Computed values

Calculations on a neutral missing silicon atom (site 13 of 13) in Sn3Si13 (space group Cm) (48-atom cell, Sn-rich) with LDA (remark: doubtful: it includes the strain energy of another functional's geometry) yield a defect formation enthalpy ΔH_f of 3.68 eV.
Calculations on a neutral argon interstitial in K3BP2 (space group C2/c) (24-atom cell, from the pure elements) with PBEsol yield a defect formation enthalpy ΔH_f of 1.06 eV.
With r²SCAN, we obtain for a neutral Zn vacancy in CaAgZn4 (space group F-43m) (24-atom cell, from the pure elements) a defect formation enthalpy ΔH_f of 0.22 eV.
Calculations on neutral bismuth on the arsenic site in Y3As2Bi (space group P-3m1) (24-atom cell, from the pure elements) with OFR2 (remark: doubtful: it includes the strain energy of another functional's geometry) yield a defect formation enthalpy ΔH_f of 1.46 eV.
With r²SCAN, we obtain for a neutral missing phosphorus atom in CaPd5P2 (space group Immm) (P-rich) a defect formation enthalpy ΔH_f of 2.08 eV.
With r2SCAN+rVV10, we obtain for a neutral Ag vacancy in AgAlTe2 (space group I-42d) (Ag-rich) a defect formation enthalpy ΔH_f of 0.58 eV.
Calculations on neutral molybdenum on the titanium site in Ti2MoAu (space group P4/mmm) (32-atom cell, from the pure elements) with r²SCAN yield a defect formation enthalpy ΔH_f of 1.01 eV.
Calculations on a neutral Y-on-Al antisite in YCu3Al2 (space group P6/mmm) (54-atom cell, from the pure elements) with HSE06 (remark: doubtful: it includes the strain energy of another functional's geometry) yield a defect formation enthalpy ΔH_f of 2.01 eV.